Sr2Cu4Ge3Si [P-4m2] by r2SCAN meta-GGA → cell volume V (10 atoms) 180.8 Å³
Cs5HBrF3 [Cm] by DFT (PBEsol) → cell volume V 625.2 Å³, number of atoms in the cell 20
Ti4AsPS4 [P2/m] by DFT-LDA → cell volume V 168.1 Å³, number of atoms in the cell 10
Hg2AlGa3Se4 [Cm] by r2SCAN meta-GGA → cell volume V 555.4 Å³, number of formula units Z 2, volume per atom 27.77 Å³
ordered Mg0.4Cd0.4Zn0.2Se [R3m] by r2SCAN meta-GGA → cell volume V (hexagonal axes) 635.1 Å³, number of atoms in the cell 30
Pd5PtCu2 [I4/mmm] by HSE06 hybrid DFT → cell volume V 227.9 Å³, number of atoms in the cell 16, volume per atom 14.25 Å³
AgAuInAlS2Se2 [C2] by OFR2 → cell volume V (Z = 2) 381.0 Å³, volume per atom 23.81 Å³
ordered LiIn0.5Al0.5Se0.5S1.5 [P1] by vdW-DF2 → cell volume V (8 atoms) 189.7 Å³
Ba2Pd4GaGe3 [P-4m2] by r2SCAN meta-GGA → cell volume V 210.9 Å³, number of formula units Z 1
Cs3W2Br9 [R3m] by r2SCAN+rVV10 → cell volume V (hexagonal axes, Z = 3) 1360 Å³
GaS2 [P-1] by HSE06+D3 → cell volume V (Z = 2) 139.6 Å³, volume per atom 23.27 Å³
Cs3SrSnCl7 [I4mm] by r2SCAN+rVV10 → cell volume V (Z = 2) 870.7 Å³
Cs2MnO3 [C2/m] by r2SCAN meta-GGA → cell volume V 662.6 Å³, number of atoms in the cell 24, volume per atom 27.61 Å³
Sr3VSb3 [Cmce] by r2SCAN meta-GGA → cell volume V (56 atoms) 1943 Å³
Sc3Ta5B18 [R32] by r2SCAN meta-GGA → cell volume V (hexagonal axes) 742.6 Å³, number of atoms in the cell 78
PdPtSn4 [P4/mmm] by DFT (PBEsol) → cell volume V (Z = 1) 134.7 Å³
CuAu2In3 [P3m1] by DFT (PBEsol) → cell volume V 121.9 Å³, number of atoms in the cell 6
CaIrAl4Si2 [P4/mmm] by HISS+SOC → cell volume V 142.4 Å³, number of formula units Z 1
Nb2Fe3Co [P6_3/mmc] by MACE-MPA-0 (machine-learned potential) → cell volume V 158.1 Å³, number of formula units Z 2
AlB2-type ScB2 [P6/mmm] by DFT (PBEsol) → cell volume V (Z = 1) 29.57 Å³, volume per atom 9.856 Å³
Li5Ni2CoMn2O10 [P1] by r2SCAN+U+rVV10 → cell volume V 167.6 Å³, number of atoms in the cell 20
RbMgMoF6 [Imma] by r2SCAN+U → cell volume V 583.6 Å³, number of formula units Z 4, volume per atom 16.21 Å³
barium zincate [P3_121] by vdW-DF-cx → cell volume V (12 atoms) 199.7 Å³
delta-AuSn by CHGNet 0.3.0 (machine-learned potential) → cell volume V (4 atoms) 96.06 Å³